Calculated properties

PBEsol run on NaMgYI6 [P312] finished: unit cell volume (Z = 1) = 340.7 Å³, volume per atom = 37.85 Å³
PET-MAD-S 1.6 (machine-learned potential) run on CuSn4 [Ccce] (remark: doubtful) finished: cell volume V (20 atoms) = 498.6 Å³, volume per atom = 24.93 Å³
PBEsol run on Ni6CuAgSnPb11 [Pm] finished: volume of the conventional unit cell (Z = 1) = 428.9 Å³, volume per atom = 21.44 Å³
r²SCAN run on In2GeS4 [C2/m] finished: conventional cell volume (14 atoms) = 313.0 Å³
rev-vdW-DF2 run on PbS [Cmcm] finished: volume of the conventional unit cell = 208.0 Å³, number of formula units Z = 4
r²SCAN run on HfMoAl [Cmcm] finished: unit cell volume (24 atoms) = 421.2 Å³, volume per atom = 17.55 Å³
optB88-vdW run on B1 HfN finished: cell volume V = 92.56 Å³, number of atoms in the cell = 8
r²SCAN run on Nb12SnSb3 [Pmmm] finished: unit cell volume (Z = 1) = 295.5 Å³, volume per atom = 18.47 Å³
r2SCAN+rVV10 run on RaNbO2N [P4/mmm] finished: unit cell volume (5 atoms) = 71.25 Å³, volume per atom = 14.25 Å³
MACE-MPA-0 (machine-learned potential) run on V5Mo [C2/m] finished: unit-cell volume = 165.3 Å³, number of atoms in the cell = 12, volume per atom = 13.77 Å³
r2SCAN+U run on Ni8CrNb15O48 [P1] finished: volume of the unit cell (Z = 1) = 799.2 Å³, volume per atom = 11.10 Å³
r²SCAN run on Ba3(AsO4)2 [R-3m] finished: volume of the conventional unit cell (hexagonal axes) = 616.6 Å³, number of formula units Z = 3
r²SCAN run on Pb2SSe [Pmm2] finished: unit cell volume = 113.4 Å³, number of atoms in the cell = 4, volume per atom = 28.34 Å³
HSE06 run on MnCoFe6Ni16 [Cmmm] finished: volume of the unit cell = 547.6 Å³, number of atoms in the cell = 48, volume per atom = 11.41 Å³
PET-OMat-S (machine-learned potential) run on Ta2Ru3VN6 [P-6m2] finished: cell volume V (Z = 1) = 125.1 Å³
r²SCAN run on In2Ta4O11 [R-3c] finished: unit cell volume (hexagonal axes, Z = 6) = 1286 Å³
PET-OMAD-S (machine-learned potential) run on K3Na [Fm-3m] finished: unit cell volume = 969.8 Å³, number of formula units Z = 4
PBE run on Er3Ni6As2P4 [Immm] finished: cell volume = 436.5 Å³, number of atoms in the cell = 30
r2SCAN+rVV10 run on IrCo2Al4 [R-3m] finished: volume of the unit cell (hexagonal axes) = 279.0 Å³, number of formula units Z = 3, volume per atom = 13.28 Å³
r2SCAN+rVV10 run on RbCoO2 [R-3m] finished: conventional cell volume (hexagonal axes, Z = 3) = 141.7 Å³, volume per atom = 11.81 Å³
PBE run on Mg3FeAl9Si5 [P-62m] finished: conventional cell volume = 300.1 Å³, number of atoms in the cell = 18
MS2 run on B2 CoAl [Pm-3m] finished: unit-cell volume (2 atoms) = 22.84 Å³, volume per atom = 11.42 Å³
r2SCAN+rVV10 run on Bi6MoO12 [R-3] finished: cell volume V (hexagonal axes, 57 atoms) = 859.6 Å³
PET-OMat-S (machine-learned potential) run on TiNbO4 [P-4m2] finished: volume of the conventional unit cell = 63.33 Å³, number of atoms in the cell = 6, volume per atom = 10.55 Å³